Computed values

[r²SCAN+rVV10] Bi12PtCl12 in P1: volume per atom = 30.1 Å^3/atom